DFT results

CNi<sub>6</sub>Sc<sub>2</sub> (No. 123) / DFT-r2SCAN / energy above hull 36 meV/atom / cohesive energy 5.17 eV/atom / states at Fermi level 0.64 per eV per atom / unenhanced Sommerfeld coefficient 13.50 mJ/(mol K²) / density 7.12 g/cm³
BaPt (No. 63) / r2SCAN, harmonic / vibrational entropy at 298 K by r2SCAN 106.6 J/(mol K) / highest phonon at Γ without the LO shift by r2SCAN 110 cm⁻¹ / most imaginary phonon (negative, or 0 if there is none) by r2SCAN 0 cm⁻¹ / lowest optical phonon at Γ (negative if imaginary) by r2SCAN 55 cm⁻¹ / mean phonon frequency by r2SCAN 71 cm⁻¹ / zero-point energy by r2SCAN 13.3 meV per atom